* NbWMo2C2 (P21), (001) surface, 6.1 Å film: SOGGA density of states within about 0.2 eV of the Fermi level 0.783 states/eV per atom
* MoCl₃ (Pm3̄m), at 1.5 GPa: LDA density of states within about 0.2 eV of the Fermi level 1.053 states/eV per atom, mean Fermi velocity 4.308 10⁵ m/s
* Mn5Co (P-62m): r²SCAN-L density of states within about 0.2 eV of the Fermi level 1.257 states/eV per atom
* Co₇Au (Fm3̄m): PBEsol density of states within about 0.2 eV of the Fermi level 1.210 states/eV per atom, spin polarisation near the Fermi level -76.90 %, shear modulus (Hill average) 103.6 GPa, Young's modulus (Hill average) 269.9 GPa, elastic constant C11 303.6 GPa, elastic constant C12 190.2 GPa
* Zr4CuAl (P4/mmm): AM05 density of states within about 0.2 eV of the Fermi level 0.843 states/eV per atom
* MgRh₅ (R32), -1.2% biaxial strain in the (0001) plane: HSE12s density of states within about 0.2 eV of the Fermi level 0.945 states/eV per atom, energy relative to the unstrained cell 5.950 meV/atom, mean in-plane stress, positive in tension -5.541 GPa
* Ca₈PtIn₂ (001) (C2/m), 6.7 Å film: HSE06 density of states within about 0.2 eV of the Fermi level 0.867 states/eV per atom
* hexagonal ZrP (P6₃/mmc): r2SCAN density of states within about 0.2 eV of the Fermi level 0.295 states/eV per atom